Computed values

DFT (PBEsol) run on Na2CuPS4 in I-42m finished: unit cell volume (Z = 2) = 339.8 Å³, volume per atom = 21.24 Å³
DFT (r2SCAN) run on monoclinic Li5BiO5 in C2/m finished: conventional cell volume = 231.2 Å³, number of formula units Z = 2, volume per atom = 10.51 Å³
DFT (r2SCAN) run on tetragonal ZrMn2FePt4 in P4/mmm finished: unit-cell volume = 122.3 Å³, number of atoms in the cell = 8
DFT (PBEsol) run on rock-salt NbC in Fm-3m finished: volume of the conventional unit cell = 88.20 Å³, number of formula units Z = 4
DFT (PBEsol) run on monoclinic Sc2GeSiO7 in Cm finished: unit cell volume = 262.8 Å³, number of atoms in the cell = 22
PET-OMat-S (machine-learned potential) run on rock-salt VC in Fm-3m finished: volume of the unit cell = 72.05 Å³, number of atoms in the cell = 8
hybrid DFT (HSE06) run on orthorhombic Au2SiTe3 in Cmc21 finished: cell volume V = 867.8 Å³, number of atoms in the cell = 24
SevenNet-l3i5+D3(BJ) (machine-learned potential) run on tetragonal LiBeP in P4/nmm finished: cell volume (6 atoms) = 74.43 Å³
PBEsol+U run on MgAs2O6 in C2/m finished: conventional cell volume (Z = 2) = 224.0 Å³
DFT (PBE) run on cubic AuSn2 in Fm-3m finished: unit-cell volume = 314.6 Å³, number of atoms in the cell = 12
DFT (r2SCAN) run on monoclinic La8Se3S9 in Pm finished: conventional cell volume = 520.6 Å³, number of formula units Z = 1
r2SCAN+rVV10 run on PdCl3 in Immm finished: volume of the conventional unit cell (16 atoms) = 345.1 Å³
hybrid DFT (HSE06) run on monoclinic SnWO4 in Cc finished: unit cell volume (24 atoms) = 334.3 Å³, volume per atom = 13.93 Å³
DFT (PBE) run on tetragonal Pt2Ni2GeSi3 in P4mm finished: conventional cell volume = 110.7 Å³, number of formula units Z = 1, volume per atom = 13.84 Å³
PET-MAD-S 1.6 (machine-learned potential) run on Ag3Pd5 in Imm2 finished: unit-cell volume = 252.3 Å³, number of atoms in the cell = 16, volume per atom = 15.77 Å³
PBEsol+D3(BJ) run on hexagonal MgZnSe2 in P-6m2 finished: cell volume V = 89.38 Å³, number of formula units Z = 1
DFT (r2SCAN) run on orthorhombic Hf2CuSi3 in Pnma finished: cell volume V = 373.9 Å³, number of formula units Z = 4
DFT (PBEsol) run on AlBN2 in R3m finished: cell volume V (hexagonal axes, Z = 3) = 98.69 Å³, volume per atom = 8.224 Å³
hybrid DFT (HSE06) run on monoclinic Sr3MgIn2 in P2/m finished: unit-cell volume = 208.0 Å³, number of atoms in the cell = 6, volume per atom = 34.67 Å³
BEEF-vdW run on tetragonal Ba2ZnAg3Sn4 in P-4m2 finished: unit-cell volume (Z = 1) = 280.5 Å³, volume per atom = 28.05 Å³
PET-MAD-S 1.6 (machine-learned potential) run on rhombohedral PbMgS2 in R-3m finished: unit cell volume (hexagonal axes) = 264.9 Å³, number of formula units Z = 3
AM05 run on rhombohedral KIBr2 in R-3m finished: cell volume V (hexagonal axes) = 424.7 Å³, number of atoms in the cell = 12
DFT (r2SCAN) run on ZrCuSiAs-type LaZnAsO in P4/nmm finished: unit cell volume = 152.3 Å³, number of formula units Z = 2
DFT (PBEsol) run on tetragonal Y2Co5P2 in P4/mmm finished: unit cell volume (Z = 1) = 121.9 Å³